First-principles data

Compound, Symmetry, Method, Result
MnScB2, Pnma, DFT (r2SCAN), net moment per formula unit 0.00 μB
RuFeTiSi, P4/nmm, DFT (r2SCAN), total magnetization 0.00 μB per formula unit
La2O2Te, Amm2, DFT (r2SCAN), net magnetic moment 0.00 μB per formula unit
Fe3Ta2Hf, P4/mmm, DFT-PBEsol, net magnetic moment per f.u. 1.9 μB